DFT results

PBEsol run on Be2 Hg2 Te7 Zn3 in R3m finished: lowest zone-center optical phonon frequency (negative if imaginary) = 16.77 1/cm
r²SCAN run on C3 O8 Sc10 in R-3m finished: ρ_calc = 4.17 g cm⁻³, ΔE vs. competing phases = 87 meV/atom, cohesive energy (E_coh) = 6.79 eV/atom, density of states at the Fermi energy = 0.17 per eV per atom
r²SCAN+rVV10 with HSE06 band edges run on film of AgYTe2(100) on InGaAs2(112) [zincblende (110)] finished: valence band offset E_v(AgYTe2) − E_v(InGaAs2) = -0.0561 eV, conduction band offset E_c(AgYTe2) − E_c(InGaAs2) = 0.822 eV
r²SCAN run on C15 HfZn2 in Fd-3m finished: colour parameter L* = 79, CIELAB red-green coordinate a* = 0.00, CIELAB yellow-blue coordinate b* = 12, metric chroma C*_ab = 12
r²SCAN+rVV10 run on ThNi2(10-11) on LaNi2(100) finished: work per unit area to separate the interface into two free surfaces = 2.82 J/m2, minimum interfacial distance = 2.39 Å, junction contact potential = -0.0887 eV
HSE06 + spin-orbit coupling run on H6 O6 Sr2 Zn1 in P21/c, electrons as charge carriers finished: Seebeck coefficient at 300 K and a carrier concentration of 1e+18 cm⁻³ = -377 μV/K, Seebeck coefficient at 300 K and a carrier concentration of 1e+19 cm⁻³ = -189 μV/K, Seebeck coefficient at 300 K and a carrier concentration of 1e+20 cm⁻³ = -57 μV/K
HSE06 + spin-orbit coupling run on pyrite-type NiAs2 finished: undoped Seebeck coefficient at 300 K = 32 μV/K, undoped Seebeck coefficient at 600 K = 49 μV/K, undoped Seebeck coefficient at 900 K = 53 μV/K
r²SCAN, harmonic run on Cs1 In1 Si7 Te12 in P1 finished: r2SCAN wavenumber of the lowest Γ-point optical phonon (negative when imaginary) = 17 1/cm, largest vibrational wavenumber at the Brillouin-zone centre (r2SCAN, LO shift omitted) = 492 1/cm, r2SCAN frequency of the softest cell-doubling mode (imaginary shown as negative) = 11 1/cm, frequency of the leading phonon instability in r²SCAN (negative, 0 if no mode is unstable) = 0 1/cm, highest r2SCAN phonon frequency = 492 1/cm, phonon DOS centroid (r2SCAN) = 169 1/cm
r²SCAN run on O1 Rh1 Sc3 in I4/mcm finished: number of electrons in occupied 3d states per Sc atom = 1.8, Sc 3d-band center vs. E_F (occupied states) = -2.05 eV, number of electrons in occupied 4d states per Rh atom = 8.4, Rh 4d-band center vs. E_F (occupied states) = -2.44 eV, number of electrons in occupied 2p states per O atom = 5.0, O 2p-band center vs. E_F (occupied states) = -6.81 eV
SevenNet-l3i5 (machine-learned potential) run on ordered In2Sb0.5As2.5 in Imm2, at the lattice parameters of In4GaAs5 finished: lowest zone-center optical phonon frequency (negative if imaginary) = -39.48 1/cm
r²SCAN run on B1 C1 Co2 Sc1 in Cmcm finished: interband contribution to ε_2 at 0.5 eV = 59, interband contribution to ε_2 at 0.75 eV = 34, interband contribution to ε_2 at 1 eV = 35, interband contribution to ε_2 at 1.25 eV = 32, interband contribution to ε_2 at 1.5 eV = 27, interband contribution to ε_2 at 2 eV = 21
PBEsol run on Co1 Ni5 S8 in F-43m, +2.4% uniaxial deformation along [110], cell otherwise fixed finished: N(E) within ~0.4 eV of E_F = 0.594 states/eV per atom, elastic strain energy = 4.934 meV/atom, σ (uniaxial, tension positive) = 4.736 GPa